Computed values

Compound	Space group	Method	Result
wolfram (W)	-	PBE	unit cell volume 32.46 Å³; number of atoms in the cell 2
LiAlSe2	Pmm2	HSE06	unit cell volume 91.36 Å³; number of atoms in the cell 4
Ga3P2As	I-4m2	PBE+D4	unit cell volume (12 atoms) 252.8 Å³; volume per atom 21.07 Å³
orthorhombic tungsten molybdenum oxide WMoO6	Pmma, no. 51	PBE	unit cell volume 231.2 Å³; number of atoms in the cell 16